Simulation summary

We ran r²SCAN+rVV10 on V3Sn(110) [Pm-3n] deposited on Ba3MgNb2O9(11-20) [P-3m1] and found that its shortest distance across is 1.96 Å and its interface dipole is 0.76 eV. When P4/mmm TiAl(101) on Pnma SrCaSn(001) is calculated with r²SCAN+rVV10, the shortest distance across is 2.91 Å and the interface dipole is 1.79 eV. We ran r²SCAN+rVV10 on P-62m Pt2Ge(10-11) on I41md TaAs(001) and found that its shortest distance across is 2.58 Å and its contact potential is 0.84 eV. When Zn2SnO4(001) [Imma] [spinel (100)] deposited on CdSnAs2(100) [I-42d] is calculated with r²SCAN+rVV10, the shortest distance across is 1.86 Å. We ran r²SCAN+rVV10 on VNi3(001) [I4/mmm] deposited on PbClF(001) [P4/nmm] and found that its shortest distance across is 2.18 Å and its interface dipole is 0.06 eV. We ran r²SCAN+rVV10 on Ni(111) [Fm-3m] deposited on Li3P(0001) [P6_3/mmc] and found that its shortest distance across is 2.26 Å and its interface dipole is 3.07 eV. We ran r²SCAN+rVV10 on Ti5Si3(10-10) [P6_3/mcm] deposited on SiO2(10-10) [P3_221] and found that its shortest distance across is 1.94 Å and its interface dipole is -1.32 eV. When Pm-3m NdHg(110) on Cc Cu2GeS3(010) is calculated with r²SCAN+rVV10, the shortest distance across is 2.84 Å and the interface dipole is -1.33 eV. When Ti5Se4(110) [I4/m] deposited on BaZnOS(010) [Cmcm] is calculated with r²SCAN+rVV10, the shortest distance across is 2.55 Å and the interface dipole is 0.21 eV. When YZn(110) [Pm-3m] deposited on HfO2(110) [Fm-3m] is calculated with r²SCAN+rVV10, the shortest distance across is 2.27 Å and the interface dipole is 1.26 eV. We ran r²SCAN+rVV10 on ZrRh3(100) [Pm-3m] deposited on InAs(100) [F-43m] and found that its shortest distance across is 2.38 Å and its interface dipole is 0.799 eV. We ran r²SCAN+rVV10 on P-6m2 MoP(10-10) on Pm-3m Ca3PN(110) and found that its shortest distance across is 2.82 Å and its interface dipole is 3.17 eV.